{"formula": "YbPt₅", "sg": "#191", "xc": "SevenNet-0 (machine-learned potential)", "unit cell volume [Å³]": 110.3, "number of formula units Z": 1}
{"formula": "ZnSc₂O₄", "sg": "#227", "xc": "MACE-MPA-0+D3(BJ) (machine-learned potential)", "unit cell volume (56 atoms) [Å³]": 672.6, "volume per atom [Å³]": 12.01}
{"formula": "In₄PSb₃", "sg": "#25", "xc": "PBEsol", "unit cell volume (8 atoms) [Å³]": 254.4}
{"formula": "Y₂CoVN₄", "sg": "#47", "xc": "r2SCAN", "unit cell volume (Z = 1) [Å³]": 94.24}
{"formula": "bismuth thiophosphate (BiPS₄)", "sg": "#73", "xc": "PBE", "unit cell volume (96 atoms) [Å³]": 2442}
{"formula": "Lu₂S₂BrI", "sg": "#25", "xc": "LDA", "unit cell volume [Å³]": 167.9, "number of atoms in the cell": 6}
{"formula": "Ba₃Ca", "sg": "#221", "xc": "LDA", "unit cell volume (4 atoms) [Å³]": 197.5}
{"formula": "CsRbK₂S₂", "sg": "#99", "xc": "LDA", "unit cell volume [Å³]": 189.8, "number of formula units Z": 1}
{"formula": "CoAu₅In₄", "sg": "#8", "xc": "PBEsol", "unit cell volume (Z = 2) [Å³]": 392.0}
{"formula": "InPN2O", "sg": "Cm", "xc": "SevenNet-l3i5 (machine-learned potential)", "unit cell volume (Z = 4) [Å³]": 274.4}
{"formula": "ZrPSe", "sg": "I4/mmm", "xc": "r²SCAN+rVV10", "unit cell volume [Å³]": 219.8, "number of formula units Z": 4, "volume per atom [Å³]": 18.32}
{"formula": "AsTe₂", "sg": "#12", "xc": "PET-OMAD-S+D3(BJ) (machine-learned potential)", "unit cell volume (24 atoms) [Å³]": 644.8}
{"formula": "Sr2CuO2F2", "sg": "I4/mmm", "xc": "HSE06", "unit cell volume (14 atoms) [Å³]": 201.7}
{"formula": "Cs₂ZnGeCl₆", "sg": "#160", "xc": "r²SCAN+rVV10", "unit cell volume (hexagonal axes, Z = 3) [Å³]": 800.4}
{"formula": "rock salt calcium sulphide", "sg": "#225", "xc": "PBE", "unit cell volume (8 atoms) [Å³]": 186.1, "volume per atom [Å³]": 23.27}
{"formula": "Mn₃HgSe₂Te₂", "sg": "#156", "xc": "HSE06", "remark": "not the ground state", "unit cell volume (Z = 1) [Å³]": 241.2}
{"formula": "double perovskite cesium sodium bismuth chloride", "xc": "r2SCAN", "unit cell volume [Å³]": 1289, "number of atoms in the cell": 40}
{"formula": "KTaBr₃Cl₃", "sg": "#160", "xc": "HSEsol", "unit cell volume (hexagonal axes, 24 atoms) [Å³]": 805.0, "volume per atom [Å³]": 33.54}
{"formula": "Hf₂CAs", "sg": "#194", "xc": "TPSS", "unit cell volume (Z = 2) [Å³]": 126.4}
{"formula": "Ru₃Ni", "sg": "#47", "xc": "PET-OMat-S (machine-learned potential)", "unit cell volume (4 atoms) [Å³]": 52.45}
{"formula": "Pb4CdSTe4", "sg": "R-3m", "xc": "r²SCAN0+SOC", "unit cell volume (hexagonal axes) [Å³]": 935.7, "number of formula units Z": 3}
{"formula": "InAlP₂", "sg": "#115", "xc": "PBEsol", "unit cell volume [Å³]": 91.00, "number of formula units Z": 1, "volume per atom [Å³]": 22.75}
{"formula": "Ir₂Rh", "sg": "#123", "xc": "MACE-MPA-0 (machine-learned potential)", "unit cell volume (6 atoms) [Å³]": 85.65}
{"formula": "TiMnMo", "sg": "#74", "xc": "PET-OMat-S (machine-learned potential)", "unit cell volume (12 atoms) [Å³]": 178.1, "volume per atom [Å³]": 14.85}